Calculated properties

Task: estimate the r²SCAN shifted to the HSE06 gap + SOC result for Na2CaPbF6 (R3).
Answer: refractive index at long wavelengths 1.55, electronic permittivity 2.39, refractive index at 589 nm 1.56, birefringence at long wavelengths 0.006, birefringence at 589 nm 0.006 and Abbe number 40